Compound, Space group, Theory, Result
BiCrUO6, "P-31c, No. 163", r2SCAN+U, first-neighbor distance r(Cr–O) 2.00 Å; first-neighbor distance r(U–O) 2.09 Å; first-neighbor distance r(Bi–O) 2.38 Å
C13H10BrF3N2O2, "P-1, No. 2", r2SCAN+rVV10, first-neighbor distance r(H–N) 1.02 Å; first-neighbor distance r(C–H) 1.08 Å; first-neighbor distance r(C–O) 1.22 Å; first-neighbor distance r(C–F) 1.33 Å; first-neighbor distance r(C–N) 1.33 Å; C–C nearest-neighbor distance 1.39 Å